First-principles data

Crystal & Symmetry & Theory & Result & measured \\
\hline
CuAu-ordered GaAlN2 & P-4m2 & DFT-r2SCAN & heat capacity C$_v$ at 50 K 4.4 J/(mol K); heat capacity C$_v$ at 100 K 18.4 J/(mol K); heat capacity C$_v$ at 200 K 45.2 J/(mol K); heat capacity C$_v$ at 298 K 64.8 J/(mol K); heat capacity C$_v$ at 600 K 88.0 J/(mol K); heat capacity C$_v$ at 1000 K 95.2 J/(mol K) & - \\
Ba$_2$ZnAs$_2$ (barium zinc arsenide) & Cmc2$_1$ & r²SCAN+rVV10 & heat capacity C$_v$ at 50 K 59.5 J/(mol K); heat capacity C$_v$ at 100 K 99.0 J/(mol K); heat capacity C$_v$ at 200 K 117.0 J/(mol K); heat capacity C$_v$ at 298 K 121.0 J/(mol K); heat capacity C$_v$ at 600 K 124.0 J/(mol K); heat capacity C$_v$ at 1000 K 124.5 J/(mol K) & - \\
AgAl$_3$As$_2$Te$_2$ & P$\bar{4}$m2 & r²SCAN+rVV10 & heat capacity C$_v$ at 50 K 64.8 J/(mol K); heat capacity C$_v$ at 100 K 116.0 J/(mol K); heat capacity C$_v$ at 200 K 165.6 J/(mol K); heat capacity C$_v$ at 298 K 182.4 J/(mol K); heat capacity C$_v$ at 600 K 195.2 J/(mol K); heat capacity C$_v$ at 1000 K 197.6 J/(mol K) & - \\
CsNi$_2$F$_6$ (cesium nickel fluoride) & Fd$\bar{3}$m & r²SCAN+U & heat capacity C$_v$ at 50 K 48.6 J/(mol K); heat capacity C$_v$ at 100 K 103.5 J/(mol K); heat capacity C$_v$ at 200 K 168.3 J/(mol K); heat capacity C$_v$ at 298 K 194.4 J/(mol K); heat capacity C$_v$ at 600 K 216.0 J/(mol K); heat capacity C$_v$ at 1000 K 221.4 J/(mol K) & - \\
PbSbF$_7$ & P$\bar{1}$ & r²SCAN+rVV10 & heat capacity C$_v$ at 50 K 52.2 J/(mol K); heat capacity C$_v$ at 100 K 103.5 J/(mol K); heat capacity C$_v$ at 200 K 160.2 J/(mol K); heat capacity C$_v$ at 298 K 186.3 J/(mol K); heat capacity C$_v$ at 600 K 213.3 J/(mol K); heat capacity C$_v$ at 1000 K 220.5 J/(mol K) & - \\
SrCo(SeO$_4$)$_2$ & R$\bar{3}$ & r²SCAN+U & heat capacity C$_v$ at 50 K 50 J/(mol K); heat capacity C$_v$ at 100 K 110 J/(mol K); heat capacity C$_v$ at 200 K 182 J/(mol K); heat capacity C$_v$ at 298 K 222 J/(mol K); heat capacity C$_v$ at 600 K 272 J/(mol K); heat capacity C$_v$ at 1000 K 288 J/(mol K) & - \\
Zn2Si2SbAs3 & C2 & DFT-r2SCAN & heat capacity C$_v$ at 50 K 52.8 J/(mol K); heat capacity C$_v$ at 100 K 109.6 J/(mol K); heat capacity C$_v$ at 200 K 163.2 J/(mol K); heat capacity C$_v$ at 298 K 180.8 J/(mol K); heat capacity C$_v$ at 600 K 194.4 J/(mol K); heat capacity C$_v$ at 1000 K 197.6 J/(mol K) & - \\
Cr$_2$ReO$_6$ (chromium rhenium oxide) & P4$_2$/mnm & r²SCAN+U & heat capacity C$_v$ at 50 K 10.8 J/(mol K); heat capacity C$_v$ at 100 K 45.0 J/(mol K); heat capacity C$_v$ at 200 K 115.2 J/(mol K); heat capacity C$_v$ at 298 K 157.5 J/(mol K); heat capacity C$_v$ at 600 K 203.4 J/(mol K); heat capacity C$_v$ at 1000 K 216.0 J/(mol K) & - \\
Cs2SnAs2O6 & P-3m1 & DFT-r2SCAN & heat capacity C$_v$ at 50 K 63 J/(mol K); heat capacity C$_v$ at 100 K 120 J/(mol K); heat capacity C$_v$ at 200 K 186 J/(mol K); heat capacity C$_v$ at 298 K 221 J/(mol K); heat capacity C$_v$ at 600 K 257 J/(mol K); heat capacity C$_v$ at 1000 K 268 J/(mol K) & - \\
NaH$_6$TeO$_6$F & R3 & r²SCAN+rVV10 & heat capacity C$_v$ at 50 K 32 J/(mol K); heat capacity C$_v$ at 100 K 81 J/(mol K); heat capacity C$_v$ at 200 K 150 J/(mol K); heat capacity C$_v$ at 298 K 198 J/(mol K); heat capacity C$_v$ at 600 K 273 J/(mol K); heat capacity C$_v$ at 1000 K 315 J/(mol K) & - \\
ScRuSbO$_6$ & P4$_2$nm & DFT-r2SCAN & heat capacity C$_v$ at 50 K 14.4 J/(mol K); heat capacity C$_v$ at 100 K 54.9 J/(mol K); heat capacity C$_v$ at 200 K 125.1 J/(mol K); heat capacity C$_v$ at 298 K 164.7 J/(mol K); heat capacity C$_v$ at 600 K 206.1 J/(mol K); heat capacity C$_v$ at 1000 K 216.9 J/(mol K) & - \\
SrGa2S4 & I422 & DFT-r2SCAN & heat capacity C$_v$ at 50 K 46.2 J/(mol K); heat capacity C$_v$ at 100 K 94.5 J/(mol K); heat capacity C$_v$ at 200 K 141.4 J/(mol K); heat capacity C$_v$ at 298 K 157.5 J/(mol K); heat capacity C$_v$ at 600 K 170.1 J/(mol K); heat capacity C$_v$ at 1000 K 172.9 J/(mol K) & - \\
UO2(OH)2 & Cmce & r²SCAN+rVV10 & heat capacity C$_v$ at 50 K 19.6 J/(mol K); heat capacity C$_v$ at 100 K 47.6 J/(mol K); heat capacity C$_v$ at 200 K 84.7 J/(mol K); heat capacity C$_v$ at 298 K 107.1 J/(mol K); heat capacity C$_v$ at 600 K 139.3 J/(mol K); heat capacity C$_v$ at 1000 K 153.3 J/(mol K) & heat capacity = 113.96 J/(mol K) (α, orthorhombic, 298.15 K, adiabatic calorimetry) \\
Bi$_2$OS$_2$ & P4/nmm & r²SCAN+rVV10 & heat capacity C$_v$ at 50 K 43.5 J/(mol K); heat capacity C$_v$ at 100 K 77.0 J/(mol K); heat capacity C$_v$ at 200 K 105.0 J/(mol K); heat capacity C$_v$ at 298 K 114.5 J/(mol K); heat capacity C$_v$ at 600 K 122.0 J/(mol K); heat capacity C$_v$ at 1000 K 123.5 J/(mol K) & - \\
Pd$_5$B$_2$ (palladium boride) & C2/c & DFT-r2SCAN & heat capacity C$_v$ at 50 K 44.8 J/(mol K); heat capacity C$_v$ at 100 K 95.9 J/(mol K); heat capacity C$_v$ at 200 K 139.3 J/(mol K); heat capacity C$_v$ at 298 K 155.4 J/(mol K); heat capacity C$_v$ at 600 K 169.4 J/(mol K); heat capacity C$_v$ at 1000 K 172.9 J/(mol K) & - \\
NaErGeO$_4$ & Pnma & DFT-r2SCAN & heat capacity C$_v$ at 50 K 23.1 J/(mol K); heat capacity C$_v$ at 100 K 61.6 J/(mol K); heat capacity C$_v$ at 200 K 110.6 J/(mol K); heat capacity C$_v$ at 298 K 135.1 J/(mol K); heat capacity C$_v$ at 600 K 161.7 J/(mol K); heat capacity C$_v$ at 1000 K 169.4 J/(mol K) & - \\
MnZrO$_3$ (manganese zirconium oxide) & R3c & r²SCAN+U & heat capacity C$_v$ at 50 K 13.0 J/(mol K); heat capacity C$_v$ at 100 K 41.5 J/(mol K); heat capacity C$_v$ at 200 K 81.5 J/(mol K); heat capacity C$_v$ at 298 K 100.0 J/(mol K); heat capacity C$_v$ at 600 K 117.5 J/(mol K); heat capacity C$_v$ at 1000 K 122.0 J/(mol K) & - \\
infinite-layer SrFeO2 & P4/mmm & r²SCAN+U & heat capacity C$_v$ at 50 K 14.8 J/(mol K); heat capacity C$_v$ at 100 K 42.8 J/(mol K); heat capacity C$_v$ at 200 K 73.2 J/(mol K); heat capacity C$_v$ at 298 K 85.2 J/(mol K); heat capacity C$_v$ at 600 K 95.6 J/(mol K); heat capacity C$_v$ at 1000 K 98.4 J/(mol K) & - \\
D019 Co$_3$Pt & - & DFT-r2SCAN & heat capacity C$_v$ at 50 K 20.0 J/(mol K); heat capacity C$_v$ at 100 K 56.0 J/(mol K); heat capacity C$_v$ at 200 K 84.8 J/(mol K); heat capacity C$_v$ at 298 K 92.4 J/(mol K); heat capacity C$_v$ at 600 K 98.0 J/(mol K); heat capacity C$_v$ at 1000 K 99.2 J/(mol K) & - \\
SmRuSi (samarium ruthenium silicide) & P4/nmm & DFT-r2SCAN & heat capacity C$_v$ at 50 K 21.6 J/(mol K); heat capacity C$_v$ at 100 K 43.2 J/(mol K); heat capacity C$_v$ at 200 K 62.1 J/(mol K); heat capacity C$_v$ at 298 K 68.4 J/(mol K); heat capacity C$_v$ at 600 K 73.2 J/(mol K); heat capacity C$_v$ at 1000 K 74.1 J/(mol K) & - \\
CaAg$_2$MgF$_6$ (calcium silver magnesium fluoride) & P2$_1$/c & DFT-r2SCAN & heat capacity C$_v$ at 50 K 64 J/(mol K); heat capacity C$_v$ at 100 K 127 J/(mol K); heat capacity C$_v$ at 200 K 195 J/(mol K); heat capacity C$_v$ at 298 K 221 J/(mol K); heat capacity C$_v$ at 600 K 242 J/(mol K); heat capacity C$_v$ at 1000 K 247 J/(mol K) & - \\
Ba$_2$ZnSbAs & P2$_1$/m & r²SCAN+rVV10 & heat capacity C$_v$ at 50 K 67.0 J/(mol K); heat capacity C$_v$ at 100 K 101.5 J/(mol K); heat capacity C$_v$ at 200 K 118.0 J/(mol K); heat capacity C$_v$ at 298 K 121.5 J/(mol K); heat capacity C$_v$ at 600 K 124.0 J/(mol K); heat capacity C$_v$ at 1000 K 124.5 J/(mol K) & - \\
CaScGaS$_4$ (calcium scandium gallium sulfide) & Imma & DFT-r2SCAN & heat capacity C$_v$ at 50 K 30.8 J/(mol K); heat capacity C$_v$ at 100 K 86.8 J/(mol K); heat capacity C$_v$ at 200 K 140.7 J/(mol K); heat capacity C$_v$ at 298 K 158.2 J/(mol K); heat capacity C$_v$ at 600 K 170.1 J/(mol K); heat capacity C$_v$ at 1000 K 172.9 J/(mol K) & - \\
4H(a)-tantalum(IV) selenide (TaSe2) & - & r²SCAN+rVV10 & heat capacity C$_v$ at 50 K 21.0 J/(mol K); heat capacity C$_v$ at 100 K 47.7 J/(mol K); heat capacity C$_v$ at 200 K 66.0 J/(mol K); heat capacity C$_v$ at 298 K 70.5 J/(mol K) & - \\